Computed values

r²SCAN gives monoclinic AgCu₆InNi₄Sn₄ (space group C2/m) an average distance between Ag and its 14 nearest neighbours of 2.919 Å and an average distance between In and its 14 nearest neighbours of 2.937 Å.